Simulation summary

[r2SCAN+rVV10] monoclinic AgAuRu₂Se₅ (#7): volume of the conventional unit cell (Z = 8) = 1366 Å³
[DFT-r2SCAN] rhombohedral NaLi₃MnH₆ (#166): volume of the conventional unit cell (hexagonal axes, Z = 3) = 323.7 Å³
[DFT-PBE] tetragonal LiY₂Si₂ (#127): volume of the conventional unit cell (Z = 2) = 214.1 Å³
[MACE-MPA-0 (machine-learned potential)] rhombohedral PdCoSn₆ (#148): volume of the conventional unit cell (hexagonal axes, Z = 3) = 573.5 Å³
[DFT-r2SCAN] rhombohedral ScAlO₃ (scandium orthoaluminate) (#161): volume of the conventional unit cell (hexagonal axes) = 292.7 Å³, number of atoms in the cell = 30
[DFT-r2SCAN] monoclinic Ni₄Au₂Si₇ (#12): volume of the conventional unit cell = 358.0 Å³, number of formula units Z = 2
[DFT-PBEsol] trigonal Ga₃P₂As (#156): volume of the conventional unit cell (6 atoms) = 125.5 Å³
[DFT-r2SCAN] ZnAlPS (Cc): volume of the conventional unit cell (Z = 4) = 319.8 Å³, volume per atom = 19.99 Å³
[r2SCAN+rVV10] monoclinic Al₂RhBr₈ (#12): volume of the conventional unit cell = 657.1 Å³, number of atoms in the cell = 22
[DFT-HSE06] rhombohedral TaNbV₂C₃ (#160): volume of the conventional unit cell (hexagonal axes) = 229.5 Å³, number of atoms in the cell = 21
[DFT-PBE] tetragonal CaMnSi (#129): volume of the conventional unit cell = 120.4 Å³, number of formula units Z = 2
[SCAN] Li2IrSb (F-43m): volume of the conventional unit cell (16 atoms) = 233.8 Å³, volume per atom = 14.61 Å³
[Stillinger-Weber (force field)] Zn6S2SeTe3 (Cm): volume of the conventional unit cell = 590.1 Å³, number of atoms in the cell = 24, volume per atom = 24.59 Å³
[DFT-r2SCAN] cubic Tm₂Sn₂O₇ (thulium stannate) (#227): volume of the conventional unit cell = 1092 Å³, number of formula units Z = 8
[BLYP] orthorhombic AlZn (#51) (remark: doubtful: it relaxed to a cell whose proportions differ from the given one's by over 8%): volume of the conventional unit cell = 69.69 Å³, number of atoms in the cell = 4
[MACE-MPA-0 (machine-learned potential)] triclinic LiCdInTe₃ (#1): volume of the conventional unit cell (Z = 1) = 206.9 Å³
[DFT-r2SCAN] hexagonal CaP (calcium monophosphide) (#189): volume of the conventional unit cell (12 atoms) = 289.1 Å³
[DFT-r2SCAN] Na3Al2F9 (R-3m): volume of the conventional unit cell (hexagonal axes) = 464.9 Å³, number of formula units Z = 3
[DFT-r2SCAN] LaCoIrAsP (C222): volume of the conventional unit cell = 356.7 Å³, number of formula units Z = 4
[PBE+D3(BJ)] Ni3TeP3Cl3 (R3): volume of the conventional unit cell (hexagonal axes, 30 atoms) = 589.0 Å³
[DFT (LDA)] Li2LaBiS4 (P2/m): volume of the conventional unit cell = 166.8 Å³, number of formula units Z = 1, volume per atom = 20.85 Å³
[DFT-PBEsol] trigonal TaWN₂ (#156): volume of the conventional unit cell (Z = 1) = 48.83 Å³
[PET-OMat-S (machine-learned potential)] Y3Zn2Si4 (C2/m): volume of the conventional unit cell = 346.5 Å³, number of atoms in the cell = 18
[PBE+D3] delta-AuSn (#194): volume of the conventional unit cell (4 atoms) = 91.52 Å³